First-principles data

[DFT (r2SCAN)] Mo3WO12 (space group P1), +3% biaxial strain in the (001) plane (remark: doubtful: two programs disagree under PBEsol): d_max from W to its first coordination shell = 2.112 Å, strain perpendicular to the (001) plane = -3.884 %